Simulation summary

Ba1 Ge2 P2 (P4_2mc); r²SCAN+rVV10; density: 4.63 g/cc; formation energy with respect to competing phases: -21 meV atom⁻¹; cohesive energy: 4.13 eV per atom; vs lab value: density 4.6 g/cm³ (single crystal, measured density)
La1 P1 Pd2 Pt1 (P4/nmm); r²SCAN; Re εr at 633 nm wavelength: 2.8; ε2 at 633 nm: 14